First-principles data

monoclinic MgNiNpO6 (C2/c) was studied in hybrid DFT (HSE06), where its sizes of the largest moments within atomic spheres (Ni) equals 0.88 μB.

β-Nb3Cl8 (R-3m) was studied in hybrid DFT (HSE06), where its sizes of the largest moments within atomic spheres (Nb) equals 0.17 μB.

Within hybrid DFT (HSE06), CsCuRhCl6 (C2) is found to have a sizes of the largest moments within atomic spheres (Cu) of 0.69 μB.

monoclinic PaHf2Se6 (C2/m) was studied in hybrid DFT (HSE06), where its sizes of the largest moments within atomic spheres (Pa) equals 0.92 μB.

rhombohedral K2ZnMnCl6 (R-3) was studied in hybrid DFT (HSE06), where its sizes of the largest moments within atomic spheres (Mn) equals 4.49 μB.

monoclinic La5Pt2O12 (C2/m) was studied in hybrid DFT (HSE06), where its sizes of the largest moments within atomic spheres (Pt) equals 0.17 μB and its sizes of the largest moments within atomic spheres (O) equals 0.13 μB.

monoclinic MnH2P4O12 (P21/c) was studied in hybrid DFT (HSE06), where its sizes of the largest moments within atomic spheres (Mn) equals 4.29 μB.

Within hybrid DFT (HSE06), monoclinic MnVBr4 (P2/m) is found to have a sizes of the largest moments within atomic spheres (Mn) of 4.55 μB and a sizes of the largest moments within atomic spheres (V) of 2.59 μB.

monoclinic KTl2WCl8 (P2/m) was studied in hybrid DFT (HSE06), where its sizes of the largest moments within atomic spheres (W) equals 0.62 μB.

Within hybrid DFT (HSE06), triclinic LiCrV(PO4)2(OH)2 (P1) is found to have a sizes of the largest moments within atomic spheres (Cr) of 2.42 μB and a sizes of the largest moments within atomic spheres (V) of 0.82 μB.

monoclinic CoC4O4·6H2O (P21/c) was studied in hybrid DFT (HSE06), where its sizes of the largest moments within atomic spheres (Co) equals 2.65 μB.

trigonal SrMgVF6 (P-31c) was studied in hybrid DFT (HSE06), where its sizes of the largest moments within atomic spheres (V) equals 2.29 μB.